Calculated properties

crystal & space group & case & method & remark & result \\
\hline
Hf$_{0.35}$Zr$_{0.65}$Se$_3$ & P2$_1$/m & random alloy & r2SCAN+rVV10 & - & mixing enthalpy 0.0 meV/atom; Ω (regular solution model) 0.001 eV per shared site; density 6.22 g cm⁻³; (V − V$_{Vegard}$)/V$_{Vegard}$ 0.1 % \\
Cr0.5Mn0.5Si & P213 & random alloy & r2SCAN & - & mixing enthalpy -3.2 meV/atom; Ω (regular solution model) -0.026 eV per shared site; net magnetic spin moment μ$_{spin}$ 0.74 Bohr magnetons per atom; density 5.66 g cm⁻³; (V − V$_{Vegard}$)/V$_{Vegard}$ -0.9 % \\
Ni1.5Rh0.5Si & Pnma & random alloy & r2SCAN & - & mixing enthalpy -5.4 meV/atom; Ω (regular solution model) -0.043 eV per shared site; density 8.13 g cm⁻³; (V − V$_{Vegard}$)/V$_{Vegard}$ 1.5 % \\
La$_{0.5}$Ca$_{0.5}$Mg$_2$Ni$_9$ & R$\bar{3}$m & random alloy & r2SCAN & - & mixing enthalpy 0.9 meV/atom; Ω (regular solution model) 0.043 eV per shared site; net magnetic spin moment μ$_{spin}$ 0.29 Bohr magnetons per atom; density 6.97 g cm⁻³; (V − V$_{Vegard}$)/V$_{Vegard}$ 0.0 % \\
Ga$_{1.25}$Sb$_{0.75}$O$_3$ & C2/m & random alloy & r2SCAN & The cell didn't keep the structure that is given, since its atoms moved up to 1.7 Å from their sites, so its values are those of a distorted form & mixing enthalpy 69.9 meV/atom; Ω (regular solution model) 0.745 eV per shared site; density 5.83 g cm⁻³; (V − V$_{Vegard}$)/V$_{Vegard}$ 3.6 % \\
Ga$_{1.25}$Al$_{0.75}$O$_3$ & R$\bar{3}$c & random alloy & r2SCAN & - & mixing enthalpy 10.4 meV/atom; Ω (regular solution model) 0.111 eV per shared site; density 5.60 g cm⁻³; (V − V$_{Vegard}$)/V$_{Vegard}$ 0.1 % \\
Zn$_{0.75}$Fe$_{0.25}$V$_2$O$_4$ & I4$_1$/a & random alloy & r2SCAN+U & - & mixing enthalpy 1.3 meV/atom; Ω (regular solution model) 0.049 eV per shared site; density 5.08 g cm⁻³; (V − V$_{Vegard}$)/V$_{Vegard}$ 0.1 % \\
Rh$_{0.25}$Hf$_{0.75}$Sn & P2$_1$3 & random alloy & r2SCAN & - & mixing enthalpy 30.3 meV/atom; Ω (regular solution model) 0.323 eV per shared site; density 10.89 g cm⁻³; (V − V$_{Vegard}$)/V$_{Vegard}$ 0.9 % \\
Mo0.85Pt0.15S2 & R3m & random alloy & r2SCAN+rVV10 & - & mixing enthalpy 34.9 meV/atom; Ω (regular solution model) 0.821 eV per shared site; net magnetic spin moment μ$_{spin}$ 0.03 Bohr magnetons per atom; density 5.22 g cm⁻³; (V − V$_{Vegard}$)/V$_{Vegard}$ 2.8 % \\
Mo0.359W0.641S2 & R3m & random alloy & r2SCAN+rVV10 & - & mixing enthalpy -1.5 meV/atom; Ω (regular solution model) -0.020 eV per shared site; density 6.62 g cm⁻³; (V − V$_{Vegard}$)/V$_{Vegard}$ 0.1 % \\
Y$_{0.25}$La$_{0.75}$B$_6$ & Pm$\bar{3}$m & random alloy & r2SCAN & - & mixing enthalpy 1.2 meV/atom; Ω (regular solution model) 0.046 eV per shared site; density 4.49 g cm⁻³; (V − V$_{Vegard}$)/V$_{Vegard}$ 0.0 % \\
B$_{0.923}$Ga$_{0.077}$P & F$\bar{4}$3m & random alloy & r2SCAN & - & mixing enthalpy 67.0 meV/atom; Ω (regular solution model) 1.888 eV per shared site; density 3.14 g cm⁻³; (V − V$_{Vegard}$)/V$_{Vegard}$ 0.1 % \\
Ti$_{0.75}$Zr$_{0.25}$Si$_2$ & Cmcm & random alloy & r2SCAN & - & mixing enthalpy 22.7 meV/atom; Ω (regular solution model) 0.363 eV per shared site; density 4.28 g cm⁻³; (V − V$_{Vegard}$)/V$_{Vegard}$ 0.6 % \\
Hg0.114Zn0.886Te & F-43m & random alloy & r2SCAN+rVV10 & - & mixing enthalpy 4.1 meV/atom; Ω (regular solution model) 0.081 eV per shared site; density 6.01 g cm⁻³; (V − V$_{Vegard}$)/V$_{Vegard}$ -0.2 % \\
Sc$_{0.5}$Mg$_{0.5}$Pd$_3$ & Pm$\bar{3}$m & random alloy & r2SCAN & - & mixing enthalpy -1.2 meV/atom; Ω (regular solution model) -0.020 eV per shared site; density 9.51 g cm⁻³; (V − V$_{Vegard}$)/V$_{Vegard}$ 0.1 % \\
AgIn$_{0.75}$Bi$_{0.25}$Se$_2$ & R$\bar{3}$m & random alloy & r2SCAN & - & mixing enthalpy -6.6 meV/atom; Ω (regular solution model) -0.141 eV per shared site; density 7.27 g cm⁻³; (V − V$_{Vegard}$)/V$_{Vegard}$ -0.2 % \\
Hf$_{0.257}$Zr$_{0.743}$S$_2$ & P$\bar{3}$m1 & random alloy & r2SCAN+rVV10 & - & mixing enthalpy 0.4 meV/atom; Ω (regular solution model) 0.007 eV per shared site; density 4.33 g cm⁻³; (V − V$_{Vegard}$)/V$_{Vegard}$ 0.0 % \\
LuV$_{0.75}$Ni$_{0.25}$O$_3$ & Pnma & random alloy & r2SCAN+U & - & mixing enthalpy -54.6 meV/atom; Ω (regular solution model) -1.456 eV per shared site; net magnetic spin moment μ$_{spin}$ 0.35 Bohr magnetons per atom; density 8.47 g cm⁻³; (V − V$_{Vegard}$)/V$_{Vegard}$ 0.4 % \\
Nb$_{0.5}$V$_{1.5}$CAs & P6$_3$/mmc & random alloy & r2SCAN & - & mixing enthalpy 30.7 meV/atom; Ω (regular solution model) 0.328 eV per shared site; density 6.98 g cm⁻³; (V − V$_{Vegard}$)/V$_{Vegard}$ 0.7 % \\
Ni$_{1.5}$Fe$_{1.5}$Ge & Pm$\bar{3}$m & random alloy & r2SCAN & - & mixing enthalpy 51.9 meV/atom; Ω (regular solution model) 0.277 eV per shared site; net magnetic spin moment μ$_{spin}$ 1.05 Bohr magnetons per atom; density 8.65 g cm⁻³; (V − V$_{Vegard}$)/V$_{Vegard}$ 0.7 % \\
Zr$_{0.857}$W$_{0.143}$S$_2$ & P$\bar{3}$m1 & random alloy & r2SCAN+rVV10 & - & mixing enthalpy 29.2 meV/atom; Ω (regular solution model) 0.716 eV per shared site; net magnetic spin moment μ$_{spin}$ 0.03 Bohr magnetons per atom; density 4.21 g cm⁻³; (V − V$_{Vegard}$)/V$_{Vegard}$ 0.2 % \\
Co0.733Ir0.267Al & Pm-3m & random alloy & r2SCAN & - & mixing enthalpy 2.2 meV/atom; Ω (regular solution model) 0.022 eV per shared site; net magnetic spin moment μ$_{spin}$ 0.00 Bohr magnetons per atom; density 8.38 g cm⁻³; (V − V$_{Vegard}$)/V$_{Vegard}$ 1.2 % \\
CoAl$_{0.233}$Zr$_{0.767}$ & Pm$\bar{3}$m & random alloy & r2SCAN & - & mixing enthalpy 23.2 meV/atom; Ω (regular solution model) 0.260 eV per shared site; net magnetic spin moment μ$_{spin}$ 0.40 Bohr magnetons per atom; density 7.28 g cm⁻³; (V − V$_{Vegard}$)/V$_{Vegard}$ 1.3 % \\
Ca$_{0.75}$Y$_{0.25}$Mo$_6$S$_8$ & R$\bar{3}$ & random alloy & r2SCAN & - & mixing enthalpy -0.3 meV/atom; Ω (regular solution model) -0.025 eV per shared site; density 5.25 g cm⁻³; (V − V$_{Vegard}$)/V$_{Vegard}$ 0.4 % \\
Ca$_{0.25}$Sr$_{0.75}$V$_4$O$_9$ & P4/n & random alloy & r2SCAN+U & - & mixing enthalpy 1.8 meV/atom; Ω (regular solution model) 0.134 eV per shared site; net magnetic spin moment μ$_{spin}$ 0.00 Bohr magnetons per atom; density 3.87 g cm⁻³; (V − V$_{Vegard}$)/V$_{Vegard}$ -0.5 % \\
Fe$_{0.75}$Rh$_{0.25}$Ga$_3$ & P4$_2$/mnm & random alloy & r2SCAN & - & mixing enthalpy -4.0 meV/atom; Ω (regular solution model) -0.084 eV per shared site; net magnetic spin moment μ$_{spin}$ 0.06 Bohr magnetons per atom; density 7.14 g cm⁻³; (V − V$_{Vegard}$)/V$_{Vegard}$ 0.8 % \\
Co21Ga1.5Cr0.5B6 & Fm-3m & random alloy & r2SCAN & - & mixing enthalpy -1.4 meV/atom; Ω (regular solution model) -0.108 eV per shared site; net magnetic spin moment μ$_{spin}$ 0.88 Bohr magnetons per atom; density 8.48 g cm⁻³; (V − V$_{Vegard}$)/V$_{Vegard}$ -0.1 % \\
Ti$_{1.167}$V$_{3.833}$Se$_4$ & I4/m & random alloy & r2SCAN & - & mixing enthalpy 24.3 meV/atom; Ω (regular solution model) 0.245 eV per shared site; density 5.68 g cm⁻³; (V − V$_{Vegard}$)/V$_{Vegard}$ 0.3 % \\
Hf$_{3.75}$Sc$_{1.25}$Ga$_3$ & P6$_3$/mcm & random alloy & r2SCAN & - & mixing enthalpy 8.8 meV/atom; Ω (regular solution model) 0.075 eV per shared site; net magnetic spin moment μ$_{spin}$ 0.01 Bohr magnetons per atom; density 9.82 g cm⁻³; (V − V$_{Vegard}$)/V$_{Vegard}$ -0.5 % \\
LuNi$_{0.25}$Rh$_{0.75}$O$_3$ & P2$_1$/c & random alloy & r2SCAN+U & - & mixing enthalpy -13.7 meV/atom; Ω (regular solution model) -0.366 eV per shared site; net magnetic spin moment μ$_{spin}$ 0.05 Bohr magnetons per atom; density 9.51 g cm⁻³; (V − V$_{Vegard}$)/V$_{Vegard}$ 1.2 % \\
Sr2V0.375Ti0.625O4 & I4/mmm & random alloy & r2SCAN+U & - & mixing enthalpy -2.0 meV/atom; Ω (regular solution model) -0.059 eV per shared site; net magnetic spin moment μ$_{spin}$ 0.00 Bohr magnetons per atom; density 5.06 g cm⁻³; (V − V$_{Vegard}$)/V$_{Vegard}$ 0.0 % \\
Ge$_{0.875}$Zn$_{0.125}$Se & Pnma & random alloy & r2SCAN+rVV10 & - & mixing enthalpy 30.5 meV/atom; Ω (regular solution model) 0.557 eV per shared site; density 5.18 g cm⁻³; (V − V$_{Vegard}$)/V$_{Vegard}$ 1.1 % \\